Simulation summary

crystal; space group; system; functional; remark; result
Nb2VB6; P6/mmm; -; r2SCAN meta-GGA; -; "4d-projected local density of states at the Fermi level per eV per niobium atom 0.51; 3d-projected local density of states at the Fermi level per eV per vanadium atom 1.08; 2p-projected local density of states at the Fermi level per eV per boron atom 0.074"
cubic Ag3PO4; -; under biaxial strain of +2.25% in the (001) plane; DFT (PBEsol); -; "median of the energy distribution of optical transitions 6.311 eV; energy relative to the unstrained structure 3.233 meV per atom; mean in-plane normal stress in the tension-positive convention 1.802 GPa"
Y2CuAu4Al3; P-4m2; -; r2SCAN meta-GGA; -; "aluminum 3p occupation number per atom 2.6; Al 3p-band center vs. EF (occupied states) -3.24 eV"
Sr3B6O11F2; P2_1; hole-type charge carriers; r²SCAN + spin-orbit coupling; The holes are so heavy that they may hop rather than move in bands, which the calculation assumes; "thermoelectric power (TEP) at 900 K with doping of 1e+18 per cubic centimetre 780 uV/K; thermoelectric power (TEP) at 900 K with doping of 1e+19 per cubic centimetre 581 uV/K; thermoelectric power (TEP) at 900 K with doping of 1e+20 per cubic centimetre 382 uV/K; thermoelectric power (TEP) at 900 K with doping of 1e+21 per cubic centimetre 176 uV/K"
PtPdGe2; Pmn2_1; under biaxial strain of +0.75% in the (001) plane; r2SCAN meta-GGA; -; "a 3.682 Å; unit-cell edge length b 5.805 Å; unit cell dimension c 6.141 Å; density ρ 11.30 g/cm³; ⟨dNN⟩ 2.490 Å; min. Pt–1NN distance 2.498 Å"
post-perovskite CaPtO3; -; -; HSE06 hybrid DFT; -; "theoretical min. direct gap 3.23 eV; theoretical E_gap with SO coupling 3.17 eV"
Sc4NiPd2Zn; R-3m; -; r2SCAN meta-GGA; -; (ρλ)_max (worst transport axis) 10.6 ×10⁻¹⁶ Ω m²
Fe2Co13(111) slab; C2/m; -; r2SCAN meta-GGA; -; work function Φ 4.01 eV
CaZnAl2; Cmcm; -; r2SCAN meta-GGA; -; "ε″ (interband, 0.5 eV) 40; ε″ (interband, 0.75 eV) 33; ε″ (interband, 1 eV) 37; ε″ (interband, 1.25 eV) 31; ε″ (interband, 1.5 eV) 30; ε″ (interband, 2 eV) 28"
crystalline Ta3MoN4 gate on amorphous hafnium oxide, with 2 interfacial O atoms per nm²; -; -; r2SCAN meta-GGA; a learned potential made the glass; "Φm,vac (separated metal slab) 5.144 eV; unrelaxed work of separation 4.309 J m⁻²"
LiNi2Si; Fm-3m; -; r2SCAN meta-GGA; -; theoretical Eg 0.00 eV
Hf3Fe8Ge; R3m; -; r2SCAN meta-GGA; -; theoretical Eg 0.00 eV
SrTi2O5; Cmcm; (001) surface, ending in half a plane of SrO over O; r2SCAN meta-GGA; -; surface energy 0.75 J m⁻²
Al2CS; P-4m2; N on S's site, in the growth that favours it most; r²SCAN with HSE06 band edges; further charges may be stable; formation energy for EF in the middle of the band gap 2.54 eV
NaEu(C2O4)(SO3)·3H2O; P-1; -; r²SCAN+rVV10; -; "hull distance 64 meV per atom; cohesive energy (E_coh) 4.61 eV/atom; density ρ 2.98 g/cm³"
BaZnCoF6; C2/c; -; r²SCAN+U; -; "hull distance 29 meV per atom; density ρ 4.46 g/cm³"